r²SCAN shifted to the HSE06 gap run on Gd₂(C₂O₄)(HPO₃)₂·4H₂O (P1̄) finished: long-wavelength limit of the optical refractive index n_∞ = 1.61, optical dielectric constant = 2.58, real refractive index (589 nm) = 1.62, long-wavelength birefringence = 0.100, birefringence at 589 nm = 0.107, reciprocal dispersive power = 60
r²SCAN+rVV10 run on Br₈CsIn₂Rb (I4̄) finished: mean atoms-in-molecules (AIM) charge on Cs = 0.85 e, mean atoms-in-molecules (AIM) charge on Rb = 0.87 e, mean atoms-in-molecules (AIM) charge on In = 1.49 e, mean atoms-in-molecules (AIM) charge on Br = -0.59 e
r2SCAN run on P₃SSc₈Te₃ (R3̄m) finished: ΔE_f = -1.5 eV atom⁻¹
HSE06 run on α-INTi (Pmmn), point defect V_Ti (remark: further charges may be stable) finished: transition level (2+/3−) above E_v = 0.18 eV, transition level (2+/3−) below E_c = 0.37 eV